| crystal | symmetry | system | method | remark | E<sub>surf</sub> [J m-2] |
|---|---|---|---|---|---|
| CuAu-type PtNi | - | (001) facet | r²SCAN | - | 2.4 |
| FePd | P4/mmm | (103) surface | r²SCAN | perhaps lowered by a distortion | 1.8 |
| indium bismuth oxide (InBiO<sub>2</sub>) | R-3m | (10-10) facet, 8.7 Å thick layer | SevenNet-l3i5 (machine-learned potential) | - | 0.4 |
| Cd<sub>7</sub>Mg<sub>23</sub>CuTlS<sub>32</sub> | Cm | (11-1) facet | r²SCAN | - | 0.6 |
| Ti8N5 | P-4m2 | (001) surface | r²SCAN | - | 1.8 |
| Cr5B3 | I4/mcm | (103) surface, no spin | r²SCAN | - | 3.8 |
| YMg4Pd15 | P4/mmm | (113) surface | r²SCAN | - | 1.5 |
| barium copper oxide (BaCu<sub>3</sub>O<sub>4</sub>) | Cmmm | (111) facet | r²SCAN | - | 0.7 |
| tantalum chromium boride (TaCrB<sub>4</sub>) | P6/mmm | (10-13) facet | r²SCAN | - | 2.4 |
| gadolinium monosilicide | Pnma | (010) facet, 7.7 Å thick layer | SevenNet-l3i5 (machine-learned potential) | - | 1.0 |
| TiSi<sub>2</sub>O<sub>6</sub> | C2/c | (10-1) facet | r2SCAN+rVV10 | - | 1.2 |
| intermetallic Rh<sub>6</sub>CuAl<sub>5</sub> | Cmmm | (010) facet, 6.3 Å thick layer | SOGGA | doubtful: it includes the strain energy of another functional's geometry | 2.5 |
| Bi<sub>2</sub>Sb<sub>2</sub>Te<sub>3</sub> | R-3m | (0001) facet | r2SCAN+rVV10 | - | 0.2 |
| intermetallic VIrGa | P-62m | (10-10) facet, 6.2 Å thick layer | r2SCAN+rVV10 | doubtful: the cells may be in different spin or electronic states, so their differences needn't come from the stated change | 2.6 |
| ThCr2Si2-type SrCo2P2 | I4/mmm | (101) surface, ending in half a plane of Sr over Co | r²SCAN | - | 1.3 |
| La2SnO5 | Pnma | (101) surface | r²SCAN | - | 1.0 |